Calculated properties

Compound, Space group, Case, Theory, Cutoff frequency for 50% of the phonon heat transport [cm^-1], Cutoff frequency for 90% of the phonon heat transport [cm^-1]
triclinic ordered In₀.₅Ga₁.₅O₃, P1̄, T = 600 K, r2SCAN, 64, 196